First-principles data

NbSe3 [P2_1/m, monoclinic]; PBE+D3; volume of the conventional unit cell 501.1 Å³; number of formula units Z 6
MnO(OH) [Cc]; r2SCAN+U+rVV10; cell volume V 146.9 Å³; number of formula units Z 4; volume per atom 9.180 Å³
LaMnSbO6 [P312, trigonal]; r2SCAN+U; volume of the conventional unit cell 119.1 Å³; number of atoms in the cell 9; volume per atom 13.23 Å³
LiNbO3-type LiReO3; r2SCAN+rVV10; cell volume (hexagonal axes) 297.3 Å³; number of formula units Z 6
NiWSe4 [P2/c, monoclinic]; hybrid DFT (HSE06); cell volume V (Z = 2) 225.0 Å³
ordered Cd0.5Hg0.5S [R3m, rhombohedral]; DFT (PBEsol); unit cell volume (hexagonal axes, 12 atoms) 301.6 Å³
CaSnSe2 [Imma]; r2SCAN+rVV10; unit cell volume (32 atoms) 847.7 Å³; volume per atom 26.49 Å³
ScNiMg [P-62m, hexagonal]; optPBE-vdW; volume of the conventional unit cell 160.0 Å³; number of atoms in the cell 9; volume per atom 17.78 Å³
SrMn2SiGe [Cmcm, orthorhombic]; DFT (PBEsol) (remark: doubtful: it relaxed to a cell whose proportions differ from the given one's by over 8%); conventional cell volume (20 atoms) 350.1 Å³
Li2SnGeS4 [Cm, monoclinic]; DFT (r2SCAN); conventional cell volume 345.2 Å³; number of formula units Z 2
Pt2Cu5Ge [Pbam, orthorhombic]; DFT (r2SCAN); cell volume V (Z = 2) 206.2 Å³
Mn2CrTi2O8 [P1, triclinic]; r2SCAN+U; volume of the unit cell 272.7 Å³; number of atoms in the cell 26
VWTaRu [F-43m]; PET-OMAD-S (machine-learned potential); cell volume V (16 atoms) 237.4 Å³; volume per atom 14.83 Å³
Ac2MnFeO6 [P-1, triclinic]; hybrid DFT (HSE06); unit-cell volume (Z = 1) 125.8 Å³
antifluorite K2Te; DFT (r2SCAN); unit-cell volume (Z = 4) 548.7 Å³; volume per atom 45.72 Å³
W3MoSe8 [P-6m2, hexagonal]; rVV10; volume of the conventional unit cell 256.4 Å³; number of formula units Z 1; volume per atom 21.37 Å³